film of Pd(111) on Ta2C(0001), coincidence cell 3 by r2SCAN+rVV10 → W_sep 5.60 J m-2, minimum atom–atom distance between film and substrate 2.47 Å, contact potential difference V_CPD 0.340 eV
film of t-ZrO2(100) on Ca2Al2O5(010) by r2SCAN+rVV10 → W_sep 1.98 J m-2, minimum atom–atom distance between film and substrate 1.79 Å, interfacial dipole shift -0.53 eV
film of Pd(100) on GeSe(100) by r2SCAN+rVV10 (remark: this method failed a lab check: work of separation) → W_sep 2.16 J m-2
film of SrTiO3(100) on Sb2Se3(100) by r2SCAN+rVV10 → W_sep 0.394 J m-2, minimum atom–atom distance between film and substrate 2.68 Å, interfacial dipole shift 0.269 eV
film of AlGaAs2(100) [zincblende (110)] on AlAs(110) by r2SCAN+rVV10 → W_sep 1.99 J m-2, d_min across the interface 2.45 Å, potential step due to the interface dipole 0.00 eV
Fm-3m HfC(100) on P63/mmc Hf(0001), fit 2 by r2SCAN+rVV10 → W_sep 3.20 J m-2, minimum atom–atom distance between film and substrate 2.30 Å, contact potential difference V_CPD -0.429 eV
F-43m BeTe(110) on I41/amd BaCu2O2(101), fit 3 by r2SCAN+rVV10 → W_sep 0.552 J m-2, minimum atom–atom distance between film and substrate 1.43 Å, interfacial dipole shift 1.24 eV
film of Ta3B2(100) on Ti2AlC(0001) by r2SCAN+rVV10 → W_sep 4.43 J m-2, minimum atom–atom distance between film and substrate 2.16 Å, contact potential difference V_CPD -0.17 eV
film of Ir(111) on MoSi2(001) by r2SCAN+rVV10 → W_sep 4.84 J m-2, minimum atom–atom distance between film and substrate 2.34 Å, contact potential difference V_CPD 1.04 eV
film of Nb(110) on Cu(111) by r2SCAN+rVV10 → W_sep 3.83 J m-2, minimum atom–atom distance between film and substrate 2.54 Å, contact potential difference V_CPD -0.240 eV
I-43m Pd16S7(110) on Im-3m W(110) by r2SCAN+rVV10 → W_sep 4.28 J m-2, minimum atom–atom distance between film and substrate 2.47 Å, contact potential difference V_CPD -0.172 eV
film of ErMg(110) on Pd2B(101) by r2SCAN+rVV10 → W_sep 3.52 J m-2, minimum atom–atom distance between film and substrate 2.52 Å, contact potential difference V_CPD -1.32 eV
TiAl(101) on top of LiCl(001) by r2SCAN+rVV10 (remark: this method failed a lab check: a work of adhesion's change between two substrates) → W_sep 0.34 J m-2, W_adh (upper limit 2 × metal surface energy) 0.34 J m-2, contact angle 147 degrees
Pna21 MgGeN2(100) on Pmc21 ScAlN2(010) [wurtzite (10-10)] by r2SCAN+rVV10 → W_sep 3.82 J m-2, minimum atom–atom distance between film and substrate 1.94 Å, interfacial dipole shift 1.92 eV
film of TbHg(100) on Cu3TaSe4(100) by r2SCAN+rVV10 (remark: this method failed a lab check: work of separation) → W_sep 1.91 J m-2
film of ScS(100) on CaGeN2(110) by r2SCAN+rVV10 (remark: this method failed a lab check: work of separation) → W_sep 1.91 J m-2
film of CdTe(110) on CdAs2O6(10-12), coincidence cell 2 by r2SCAN+rVV10 → W_sep 0.503 J m-2, minimum atom–atom distance between film and substrate 2.25 Å, interfacial dipole shift -0.372 eV
film of ZnWO4(110) on Sr3SiO(100) by r2SCAN+rVV10 → W_sep 2.13 J m-2, minimum atom–atom distance between film and substrate 2.22 Å, interfacial dipole shift 2.15 eV
Fm-3m Pt(111) on Pna21 BeSiN2(010), fit 3 by r2SCAN+rVV10 (remark: this method failed a lab check: work of separation) → W_sep 2.70 J m-2
film of NiB(010) on InSe(0001) [P63/mmc] by r2SCAN+rVV10 (remark: this method failed a lab check: work of separation) → W_sep 0.388 J m-2
Fm-3m Ag(100) on Ibam SiS2(010) by r2SCAN+rVV10 (remark: this method failed a lab check: work of separation) → W_sep 0.378 J m-2
Pt(111) on top of KTaO3(110) by r2SCAN+rVV10 (remark: this method failed a lab check: a work of adhesion's change between two substrates) → W_sep 0.94 J m-2, W_adh (upper limit 2 × metal surface energy) 0.94 J m-2, contact angle 123 degrees
F-43m ZnSe(110) on Cmc21 ZrGeTe4(010) by r2SCAN+rVV10 → W_sep 0.299 J m-2, minimum atom–atom distance between film and substrate 2.99 Å, interfacial dipole shift 0.539 eV
film of GaP(110) on Dy2O3(110) by r2SCAN+rVV10 → W_sep 1.57 J m-2, minimum atom–atom distance between film and substrate 1.92 Å, interfacial dipole shift 2.73 eV